Simulation summary

We ran r²SCAN+rVV10 with HSE06 band edges on the MoSSe/WTe2 vdW heterojunction (remark: this method failed a lab check: barrier for holes) and found that its valence band offset (WTe2 relative to MoSSe) is 0.852 eV.
We ran r²SCAN+rVV10 with HSE06 band edges on the arsenene/MoS2 vdW heterojunction (remark: this method failed a lab check: barrier for holes) and found that its valence band offset (MoS2 relative to arsenene) is -0.522 eV.
When the ZrSeS/SnSe vdW heterojunction is calculated with r²SCAN+rVV10 with HSE06 band edges (remark: unreliable, as it has next to no gap; this method failed a lab check: barrier for holes), the valence band offset (SnSe relative to ZrSeS) is 1.11 eV.
We ran r²SCAN+rVV10 with HSE06 band edges on the ZrNBr/In2Se3-tet vdW heterojunction (remark: this method failed a lab check: barrier for holes) and found that its valence band offset (In2Se3-tet relative to ZrNBr) is 1.52 eV.
We ran r²SCAN+rVV10 with HSE06 band edges on ScOBr on PdSe2 (remark: this method failed a lab check: barrier for holes) and found that its valence band offset (PdSe2 relative to ScOBr) is 2.16 eV.
We ran r²SCAN+rVV10 with HSE06 band edges on the MoTe2/WSeTe vdW heterojunction (remark: this method failed a lab check: barrier for holes) and found that its valence band offset (WSeTe relative to MoTe2) is 0.371 eV.
When the WS2/SnSb2Te4 vdW heterojunction is calculated with r²SCAN+rVV10 with HSE06 band edges (remark: this method failed a lab check: barrier for holes), the valence band offset (SnSb2Te4 relative to WS2) is 0.810 eV.
When the WS2/PtTeS vdW heterojunction is calculated with r²SCAN+rVV10 with HSE06 band edges (remark: this method failed a lab check: barrier for holes), the valence band offset (PtTeS relative to WS2) is -0.601 eV.